Computed values

r2SCAN and r2SCAN+rVV10 gives HgP2 in R3m (remark: signs depend on the cell's orientation) an electronic EO coefficient r$_{22}$^el of 2.78 pm/V, an electronic EO coefficient r$_{51}$^el of -2.91 pm/V, an electronic EO coefficient r$_{33}$^el of 1.72 pm/V and an electronic EO coefficient r$_{13}$^el of -1.64 pm/V.
DFT (PBEsol) gives Au$_2$CaGeSe$_2$Te$_2$ in C2 a Debye temperature Θ$_D$ from the average sound velocity of 123.4 K.
r2SCAN meta-GGA predicts that Sr$_4$In$_5$Ge$_2$ in P2/m has a B$_0$ of 38 GPa.
PET-OMat-S (machine-learned potential) gives Sc3Zn2In in P4/mmm an average volume per atom of 20.1 A^3/atom.
RPA@PBEsol predicts that FeNi2 in P-3m1 (remark: doubtful: it includes the strain energy of another functional's geometry) has a heat of formation of -0.01 eV per atom.
HSE06 hybrid DFT gives interstitial Zr diffusion in 3C-carborundum (q = +4) (remark: In r2SCAN a form with the displaced host atom further from the guest, or the host further rearranged, lies up to 0.5 eV below the lowest compact form) a ΔE$_m$ for 3D migration of 2.84 eV.
HSE06 hybrid DFT gives Cu$_2$Ga$_2$GeO$_6$ in C2/m (pressurized to 9 GPa) a lowest optical-branch frequency at the BZ center (negative for an imaginary mode) of 92.63 1/cm.
r2SCAN meta-GGA gives MgPd$_3$Au$_3$ in P6$_3$/m an average interband ε₂ between 800 and 2500 nm of 40.
DFT (PBEsol) gives Ta3RhPt2 in P4/mmm a lowest optical-branch frequency at the BZ center (negative for an imaginary mode) of 73.13 1/cm, an e-ph resistivity at 300 K (I ∥ ab) of 14.17 μΩ-cm, a ρ$_{ph}$(300 K) along c of 19.29 μΩ-cm, a λ$_{ep}$ of 0.515 and an electronic mean free path at T = 300 K of 6.418 nm.
r2SCAN meta-GGA predicts that AgCu3F9 in P21/m has a shortest Cu–F bond length of 1.85 Å and a shortest Ag–F bond length of 2.41 Å.
r2SCAN meta-GGA predicts that ScHf$_4$Al in C2/m has an average volume per atom of 21.2 A^3/atom.
r2SCAN+rVV10 gives C$_5$H$_6$N$_2$O$_5$ in P$\bar{1}$ ((001) in-plane biaxial strain of -1.2%) an average electron effective mass of 4.25 m_0.
r2SCAN meta-GGA predicts that Ba$_2$Zn$_3$Ga$_4$Al in P$\bar{4}$m2 has a 400–700 nm absorption cross section per volume of a sphere in water in the small-particle limit of 14 μm²/μm³ and a 700–1350 nm absorption cross section per volume of a sphere in water in the small-particle limit of 7.0 μm²/μm³.
r2SCAN+rVV10 predicts that La$_4$SnBiSe$_2$ in P2/m has a 11 component of the elastic stiffness tensor in Voigt notation of 98.4 GPa, a 12 component of the elastic stiffness tensor in Voigt notation of 32.7 GPa, a 13 component of the elastic stiffness tensor in Voigt notation of 43.9 GPa, a 22 component of the elastic stiffness tensor in Voigt notation of 103 GPa, a 23 component of the elastic stiffness tensor in Voigt notation of 46.9 GPa and a 33 component of the elastic stiffness tensor in Voigt notation of 90.8 GPa.
r2SCAN with HSE06 band edges gives the Hf self-interstitial in ordered Hf$_{0.75}$Zr$_{0.25}$O$_2$ in P$\bar{1}$ a no. of unpaired e⁻ (charge +4) of 0.00, a no. of unpaired e⁻ (charge +3) of 1, a no. of unpaired e⁻ (charge +2) of 0.00, a no. of unpaired e⁻ (charge +1) of 1, a no. of unpaired e⁻ (charge 0) of 0.00 and a no. of unpaired e⁻ (charge -1) of 1.
r2SCAN meta-GGA predicts that LaSbF$_8$ in P2$_1$/m has a ΔE(VB1–VB2) of 0.00 eV.